First-principles data

formula  space group  system  functional  remark  result
Ba2ScGaO5  Imma  -  r²SCAN  -  energy above the ground-state hull 11 meV atom⁻¹; cohesive energy 5.83 eV atom⁻¹; calculated density 5.67 g/cm³
SrCu2SiS4  I-42m, no. 121  -  HISS  -  minimum optical phonon frequency ω_min at the Γ point (imaginary modes negative) 58.92 cm⁻¹
silver vanadium phosphorus oxide  C2/m, no. 12  -  r²SCAN  -  energy above the ground-state hull 0.0 meV atom⁻¹; cohesive energy 4.90 eV atom⁻¹; calculated density 5.36 g/cm³
a-Zn0.51W0.2Si0.19Ge0.1O1.69  -  -  r²SCAN with HSE06's shift  a learned potential made the glass  real part of the refractive index at 633 nm 1.855
C11H16BNO4  P21  -  HSE06  -  computed band-gap energy 5.16 eV
FrCsMnF5  Pmmm  -  PBEsol  -  E_form -2.68 eV atom⁻¹
SrAgAs  P63/mmc, no. 194  electrons in the conduction band  r²SCAN with spin–orbit coupling  The undoped crystal's own electrons and holes change the coefficient by 10 μV/K or more up to 10¹⁸ per cm³ at 600 K and up to 10¹⁹ at 900 K, and the second set's often at heavier doping and lower temperature too. Those values hang on the gap, and on giving electrons and holes the same relaxation time. r2SCAN usually makes a gap too narrow. HSE06 gives these bands a gap of 0.32 eV  S at carrier concentration 1e+18 cm⁻³ and T = 300 K -107 μV K⁻¹; S at carrier concentration 1e+19 cm⁻³ and T = 300 K -43 μV K⁻¹; S at carrier concentration 1e+20 cm⁻³ and T = 300 K -71 μV K⁻¹
Ba2CrS3  Pnma, no. 62  -  r²SCAN+rVV10  -  d ln M/d ln V 0.08; bulk modulus of elasticity 47.2 GPa
Mg2Au2Ga3  C2/m, no. 12  -  r²SCAN  -  elastic stiffness constant C46 -0.9 GPa
TiSiO4  Cmmm  -  LDA  -  volume per atom 9.0 Å³/atom
CuGa3As2Te2  P-4m2, no. 115  -  r²SCAN+rVV10  -  EFG tensor eigenvalue V_zz for Cu -1.53 ×10²¹ V/m²; electric field gradient asymmetry η at the copper nucleus 0.00; magnitude of the Cu quadrupole coupling constant 8.13 MHz; highest zero-field quadrupole resonance frequency of the Cu nuclei 4.06 MHz; EFG tensor eigenvalue V_zz for As -1.41 ×10²¹ V/m²; electric field gradient asymmetry η at the arsenic nucleus 0.51
CuMn4AlSe8  F-43m  -  HSE06  -  computed E_g (one spin channel) 1.56 eV